DFT results

SrSc<sub>2</sub>In<sub>3</sub> (P4/mmm) was studied in r²SCAN, where its Fermi-level density of states equals 0.65 per eV per atom.
Within r²SCAN, ZrPd<sub>7</sub>Ge<sub>2</sub> (I4/mmm) is found to have a Fermi-level density of states of 0.22 per eV per atom.
Within r²SCAN, Na5IrO6 (C2/m) is found to have a Fermi-level density of states of 0.41 per eV per atom.
LaMg3Co8 (R3m) was studied in r²SCAN, where its Fermi-level density of states equals 0.80 per eV per atom.
Within r²SCAN, CaGdPd<sub>4</sub>In<sub>2</sub> (P-6m2) is found to have a Fermi-level density of states of 0.50 per eV per atom.
Within r²SCAN, V<sub>6</sub>Zn (R-3) is found to have a Fermi-level density of states of 1.00 per eV per atom.
Within r²SCAN, Tm<sub>3</sub>Mg<sub>2</sub>Al<sub>2</sub> (Cmmm) is found to have a Fermi-level density of states of 0.68 per eV per atom.
Within r²SCAN, LaRuSn (C2/m) is found to have a Fermi-level density of states of 0.39 per eV per atom.
Within r²SCAN, Sc5IrGa4 (P4/mmm) is found to have a Fermi-level density of states of 0.44 per eV per atom.
Within r²SCAN, ScCu<sub>2</sub>Ge<sub>2</sub> (I4/mmm) is found to have a Fermi-level density of states of 0.21 per eV per atom.
Y<sub>5</sub>Sc<sub>4</sub> (I4/mmm) was studied in r²SCAN, where its Fermi-level density of states equals 1.18 per eV per atom.
Within r²SCAN, Zr<sub>2</sub>Zn<sub>3</sub>Ga<sub>3</sub> (Pmmm) is found to have a Fermi-level density of states of 0.23 per eV per atom.
Within r²SCAN, YbCuBi (P6<sub>3</sub>/mmc) is found to have a Fermi-level density of states of 0.24 per eV per atom.
Ca<sub>3</sub>Au<sub>3</sub>Ge (C2/m) was studied in r²SCAN, where its Fermi-level density of states equals 0.42 per eV per atom.
LaAu<sub>4</sub>Cd<sub>2</sub> (I4/mmm) was studied in r²SCAN, where its Fermi-level density of states equals 0.41 per eV per atom.
Within r²SCAN, Ca<sub>3</sub>Ni<sub>2</sub>Cu<sub>2</sub>As<sub>4</sub> (P-3m1) is found to have a Fermi-level density of states of 0.36 per eV per atom.
Within r²SCAN, La2Cu4Ga3Si (P-4m2) is found to have a Fermi-level density of states of 0.48 per eV per atom.
Within r2SCAN+rVV10, La4ZnSe2S (P2/m) is found to have a Fermi-level density of states of 0.48 per eV per atom.
Within r²SCAN, CaMgRh (Imma) is found to have a Fermi-level density of states of 0.46 per eV per atom.
Within r2SCAN+U+rVV10, Rb<sub>3</sub>Ag<sub>2</sub>NiCl<sub>9</sub> (P-3m1) is found to have a Fermi-level density of states of 0.25 per eV per atom.
Within r2SCAN+rVV10, Sr<sub>10</sub>Bi<sub>3</sub>Sb<sub>3</sub> (P-62m) is found to have a Fermi-level density of states of 0.045 per eV per atom.
Within r²SCAN, Sc<sub>5</sub>Rh<sub>6</sub>Sn (Immm) is found to have a Fermi-level density of states of 0.43 per eV per atom.
MoGa (P4/nmm) was studied in r²SCAN, where its Fermi-level density of states equals 0.50 per eV per atom.
Within r²SCAN, Sr<sub>3</sub>Ag<sub>4</sub>Au<sub>2</sub> (C2/m) is found to have a Fermi-level density of states of 0.34 per eV per atom.
Li<sub>4</sub>Hg<sub>3</sub>Bi (I4/mmm) was studied in r²SCAN, where its Fermi-level density of states equals 0.28 per eV per atom.
Within r²SCAN, ScMn<sub>2</sub>Si<sub>2</sub> (Pbcm) is found to have a Fermi-level density of states of 0.48 per eV per atom.
Ni<sub>6</sub>GaGe (P4/mmm) was studied in r²SCAN, where its Fermi-level density of states equals 0.63 per eV per atom.
Within r²SCAN, SrRh<sub>2</sub>B<sub>2</sub> (Fddd) is found to have a Fermi-level density of states of 0.18 per eV per atom.
Within r²SCAN, V<sub>4</sub>CoRu<sub>5</sub> (P4/mmm) is found to have a Fermi-level density of states of 0.75 per eV per atom.
Within r²SCAN, VMo<sub>3</sub>P<sub>2</sub> (Immm) is found to have a Fermi-level density of states of 0.49 per eV per atom.
Within r²SCAN, FeNiIrZn (I-4m2) is found to have a Fermi-level density of states of 0.36 per eV per atom.
Within r2SCAN+rVV10, InCrTe<sub>3</sub> (P2<sub>1</sub>/m) is found to have a Fermi-level density of states of 0.16 per eV per atom.